Calculations on monoclinic BrCY (C2/m, #12) with r2SCAN+rVV10 yield a magnetic moment of 0.00 μB per formula unit.
Calculations on L12 Ni3Pt (Pm-3m, #221) with BEEF-vdW yield a net moment of 2.47 μB/formula unit.
With r²SCAN, we obtain for pyrochlore O7Sc2Si2 a total magnetic moment of 0.00 μB/formula unit.
Calculations on CuScSe2 (P3m1) with HSE06+D3 yield a net magnetic moment of 0.00 μB per formula unit.
Calculations on triclinic Al8O28PdSi7 (P1, #1) with r²SCAN yield a magnetic moment of 0.00 μB per formula unit.
With r²SCAN, we obtain for orthorhombic PbS3Si (Cmce, #64) a net moment per formula unit of 0.00 μB.
With r²SCAN, we obtain for trigonal ScHf2C3 (scandium hafnium carbide) (P-3m1, #164) a magnetic moment of 0.00 μB/formula unit.
Calculations on CdI2-type Te2Ti with vdW-DF3-opt2 yield a total magnetic moment of 0.00 μB/formula unit.
With r2SCAN+rVV10, we obtain for monoclinic CrGa15Si8Te8 (C2, #5) a magnetic moment of 0.00 μB per formula unit.
With r²SCAN, we obtain for tetragonal CsMn4O8 (cesium manganese oxide) (I4/m, #87) (remark: another spin order may be lower) a net moment per formula unit of 13.0 μB.
With r²SCAN, we obtain for tetragonal La4Y26HgN30 (lanthanum yttrium mercury nitride) (P4/mmm, #123) a net magnetic moment of 0.00 μB per formula unit.
Calculations on hexagonal intermetallic CoAg (P-6m2, #187) with RPBE (remark: another spin order may be lower) yield a magnetic moment of 1.82 μB/formula unit.
With r²SCAN, we obtain for orthorhombic Y4FeGe8 (yttrium iron germanide) (Pmm2, #25) a total spin moment per formula unit of 0.00 μB.
With r²SCAN, we obtain for Cr3S4-type Co3Se4 a net magnetic moment per f.u. of 0.00 μB.
Calculations on trigonal CaCuMnF6 (calcium copper manganese fluoride) (P-31c, #163) with r²SCAN (remark: another spin order may be lower) yield a net magnetic moment per f.u. of 4.00 μB.
Calculations on trigonal Li2MnV3O8 (lithium manganese vanadium oxide) (P31c, #159) with PBE+U (remark: another spin order may be lower) yield a total spin moment of 7.99 μB per formula unit.
Calculations on orthorhombic NaLi3O2 (sodium lithium oxide) (Ibam, #72) with r2SCANh yield a magnetic moment of 0.00 μB/formula unit.
With HSEsol, we obtain for rhombohedral RbPt2Se3 (rubidium platinum selenide) (R-3m, #166) a magnetic moment of 0.00 μB per formula unit.
With r²SCAN, we obtain for cubic Nb3CrMn2C (niobium chromium manganese carbide) (Fd-3m, #227) (remark: the magnetic order is undecided) a total spin moment of 0.00 μB/formula unit.
Calculations on tetragonal intermetallic TiFeNiPt (P4/mmm, #123) with DFT-LDA (remark: the magnetic order is undecided) yield a total magnetic moment of 1.18 μB/formula unit.
Calculations on hexagonal LaCo6Si4 (lanthanum cobalt silicide) (P-6m2, #187) with r²SCAN yield a total spin moment of 0.00 μB per formula unit.
With SCAN, we obtain for cubic intermetallic CeRh3 (Pm-3m, #221) a total spin moment per formula unit of 0.00 μB.
Calculations on monoclinic NiZrSe2 (nickel zirconium selenide) (P21/m, #11) with r²SCAN yield a total spin moment of 0.00 μB per formula unit.
Calculations on VPt2Sb3 (Cm) with r2SCAN+rVV10 yield a net magnetic moment of 0.16 μB per formula unit.